Computed values

| formula | space group | functional | result |
|---|---|---|---|
| tin dioxide (SnO2) | P4_2/nmc | AM05 | conventional cell volume 69.97 Å³; number of atoms in the cell 6 |
| Ta2NbTi3C3 | P3m1 | GGA-PBEsol | unit cell volume (Z = 1) 118.5 Å³; volume per atom 13.17 Å³ |
| C2TaV | R-3m | PET-MAD-S 1.6 (machine-learned potential) | cell volume (hexagonal axes) 120.5 Å³; number of atoms in the cell 12; volume per atom 10.04 Å³ |
| In | I4/mmm | LDA | unit-cell volume 49.16 Å³; number of atoms in the cell 2 |
| Cu2GaPd5 | Pbam | r²SCAN | unit cell volume 223.2 Å³; number of atoms in the cell 16 |
| AsBrCdSr | Pmm2 | GGA-PBE | unit cell volume 131.0 Å³; number of formula units Z 1; volume per atom 32.76 Å³ |
| Hf5N6W | P4/mmm | MACE-MPA-0 (machine-learned potential) | conventional cell volume 137.3 Å³; number of formula units Z 1 |
| HoPm2Se6Tl3 | C2/m | r²SCAN+rVV10 | unit-cell volume 704.2 Å³; number of formula units Z 2 |
| LaNbO6Sr2 | C2/m | HSE | unit cell volume 301.6 Å³; number of atoms in the cell 20 |
| N2SrTi | I-42d | optB88-vdW | volume of the unit cell 252.7 Å³; number of formula units Z 4; volume per atom 15.80 Å³ |
| BaMg2Sb2 | I4/mmm | r²SCAN+rVV10 | unit cell volume 305.6 Å³; number of atoms in the cell 10 |
| Ta2Cu | P4/mmm | PET-OMat-S (machine-learned potential) | volume of the conventional unit cell 54.16 Å³; number of formula units Z 1 |
| Ag2AlBSe4 | I-4 | LDA | volume of the unit cell (Z = 2) 330.5 Å³ |
| C2Mo3N3Ta2 | P3m1 | GGA-PBEsol | unit cell volume (10 atoms) 103.3 Å³ |
| PtSiZr | P6_3mc | r²SCAN | unit cell volume 103.2 Å³; number of atoms in the cell 6; volume per atom 17.20 Å³ |
| AgBr3ClCs2 | Amm2 | r²SCAN+rVV10 | unit cell volume 564.2 Å³; number of formula units Z 2 |
| Ca9O12Y2 | C2/m | HSE | cell volume (92 atoms) 1328 Å³ |
| SnPbSi4Ge6 | Pm | r²SCAN | volume of the conventional unit cell 287.1 Å³; number of atoms in the cell 12; volume per atom 23.93 Å³ |
| SnGe2C3 | P3m1 | GGA-PBEsol | volume of the conventional unit cell 79.74 Å³; number of formula units Z 1 |
| Cr2In4S7Se | Cm | PET-OMat-S (machine-learned potential) | conventional cell volume 638.8 Å³; number of formula units Z 2; volume per atom 22.81 Å³ |
| GeI5InSr3 | P3m1 | optB86b-vdW | unit cell volume (Z = 1) 405.3 Å³; volume per atom 40.53 Å³ |
| CuNi3S8Sn2 | Imm2 | r²SCAN | cell volume (28 atoms) 509.3 Å³ |
| CoAg3 | Cmmm | PET-OMat-S (machine-learned potential) | unit cell volume (8 atoms) 130.5 Å³; volume per atom 16.32 Å³ |
| Mg4Cd2Y3Ag3 | Imm2 | r²SCAN | cell volume 520.6 Å³; number of formula units Z 2 |
| alpha-PdSn2 | - | LDA | unit cell volume 999.4 Å³; number of formula units Z 16 |
| ZrGeO4 | Cmmm | GGA-PBE | unit-cell volume 137.0 Å³; number of formula units Z 2 |
| GaAlNSb | R3m | r²SCAN+SOC | unit cell volume (hexagonal axes, 24 atoms) 447.5 Å³ |
| AlGa3In6P10 | Pm | SevenNet-l3i5 (machine-learned potential) | conventional cell volume 483.1 Å³; number of formula units Z 1 |
| Co5Ni3 | Cmmm | r²SCAN | unit cell volume 170.2 Å³; number of formula units Z 2 |
| CaZn2 | I4_1/amd | r²SCAN | unit cell volume 265.7 Å³; number of atoms in the cell 12 |
| Hg3Os | Pm-3m | r²SCAN | cell volume V 74.32 Å³; number of atoms in the cell 4 |
| ZrAuIn | P63/mmc | r²SCAN | conventional cell volume (6 atoms) 120.9 Å³ |